Calculations on Na3Ni2HfO6 in C2/m with r2SCAN+U yield a distance between the nearest nickel and oxygen atoms of 2.03 Å, a distance between the nearest hafnium and oxygen atoms of 2.08 Å and a distance between the nearest sodium and oxygen atoms of 2.31 Å.
With DFT (r2SCAN), we obtain for Sc3PtN in Pnma a ħω_p (intraband, unscreened) of 2.13 eV, a minimum unscreened plasma energy over polarizations of 1.97 eV, a lowest plasmon excitation energy of 12.13 eV, a percentage of solar radiation absorbed by an opaque slab of 55 %, a VLT (10 nm film) of 46 % and a hyperbolic bandwidth of 0.00 eV.